[r2SCAN+rVV10] Bi3Sr9N2 (P-3m1): density ρ = 5.48 g/cm^3, decomposition energy (negative if stable) = 46 meV per atom, E_coh = 3.44 eV atom⁻¹, DOS at EF = 0.22 per eV per atom
[OFR2] B2 GaCo (Pm-3m): density ρ = 9.29 g/cm^3, DOS at EF = 0.31 per eV per atom
[r²SCAN] Sr2CuO4 (I4/mmm): density ρ = 5.54 g/cm^3, decomposition energy (negative if stable) = 33 meV per atom, E_coh = 4.71 eV atom⁻¹
[r2SCAN+rVV10] melt-quenched amorphous Ge–As–Sb–Te (30 at.% Ge, 12 at.% As, 13 at.% Sb and 45 at.% Te) (remark: a learned potential made the glass): density ρ = 5.51 g/cm^3